Computed values

YCuZnAl2 (space group I4mm) / N12 / unit cell volume (Z = 2) 174.0 Å³
hexagonal Si5C (space group P-6m2) / HSEsol / unit cell volume 196.4 Å³ / number of atoms in the cell 12
SrCuGe3 (space group I4mm) / SevenNet-0 (machine-learned potential) / unit cell volume 204.8 Å³ / number of atoms in the cell 10
trigonal MgMn7S4Se4 (space group P3m1) / PET-OMat-S (machine-learned potential) (remark: not the ground state) / unit cell volume 389.1 Å³ / number of atoms in the cell 16